| crystal | symmetry | method | binding energy of a hydrogen-like donor [meV] | orbital radius of a hydrogen-like donor [Å] | static permittivity that screens a point charge |
|---|---|---|---|---|---|
| Zn3In2Se6 | #146 | r2SCAN+rVV10 | 19.3 | 36.5 | 10.2 |